We ran DFT-r2SCAN on Bi2O3 in P-421c, tetragonal and found that its C11 is 74.0 GPa, its C12 is 18.1 GPa, its C13 is 13.8 GPa, its C33 is 74.9 GPa, its C44 is 30.9 GPa and its C66 is 31.0 GPa. When CaAl2O4 in P21/m, monoclinic is calculated with DD-r2SCANH, the calculated electronic band gap is 8.74 eV. We ran MACE-MPA-0 (machine-learned potential) on the Sb_S defect in MgHgZn2S4 in I-42m, tetragonal (1 out of 16) and found that its substitution energy is 2.47 eV. We ran PBE0 on NiPS3 in C2/m, monoclinic and found that its calculated direct band gap is 3.86 eV. When NiPS3 (C2/m) is measured, the band gap is 1.6 eV (monoclinic, approximate). We ran r2SCAN+rVV10 on MgPdF6(01-12) [R-3] on LaAlO3(0001) [R-3c] and found that its work of separation is 1.49 J m-2, its shortest nearest-neighbor distance across the interface is 1.76 Å and its interface dipole potential step ΔV is 2.14 eV. When NiP3 deposited on Si(110) is calculated with r2SCAN with HSE06 band edges (remark: this method failed its lab check), the n-type Schottky barrier is 0.27 eV and the p-type Schottky barrier is 0.85 eV. When Pt3Ga5Si in C2/c, monoclinic is calculated with DFT-r2SCAN, the average QTAIM charge of Pt is -1.49 e, the average QTAIM charge of Ga is 0.71 e and the average QTAIM charge of Si is 0.95 e. When Na2CeCrSe4 in P2/m is calculated with DFT-r2SCAN, the mean atoms-in-molecules (AIM) basin volume for Na is 9.8 Å^3, the mean atoms-in-molecules (AIM) basin volume for Ce is 20.0 Å^3, the mean atoms-in-molecules (AIM) basin volume for Cr is 12.2 Å^3 and the mean atoms-in-molecules (AIM) basin volume for Se is 35.8 Å^3. We ran DFT-r2SCAN on BiScO3 in R-3, rhombohedral and found that its shortest Sc–O distance is 2.09 Å and its shortest Bi–O distance is 2.31 Å. We ran DFT-r2SCAN on Ba2Pb4HfO8 in I4/mmm, tetragonal and found that its enthalpy of formation is -2.11 eV/atom. We ran DFT-r2SCAN on Ni2Ga3 on diamond(001) and found that its energy per unit interface area is 4.31 J m-2. We ran DFT-HSE06 on O-form P2O5(110) surface (top layer O, then O and P, from the bulk band edges) and found that its surface ionisation energy is 11.85 eV. We ran PBEsol+DMFT on the Ga_Fe⁰ defect in FePt2Ga in I4/mmm, tetragonal (periodic cell with 32 atoms) and found that its largest paramagnetic-state d-shell local moment at long times is 2.706 μ_B and its max. instantaneous d moment is 2.858 μ_B. When Ba3As2O in Pbam, orthorhombic (for T = 300 K) is calculated with r2SCAN+rVV10, the intragrain lattice thermal conductivity along a for a grain size of 100 nm is 0.70 W/m·K, the grain-interior phonon thermal conductivity parallel to b at 100 nm grain size is 0.63 W/m·K and the single-grain lattice thermal conductivity κ_l (c axis, 100 nm grain) is 1.3 W/m·K. When Y6GeSi2Se3 in C2/m, monoclinic is calculated with DFT-r2SCAN, the DOS at the Fermi level is 0.14 per eV per atom. We ran r2SCAN-L on Mo5WH6 in P-62m, hexagonal and found that its enthalpy of formation is 0.02 eV/atom.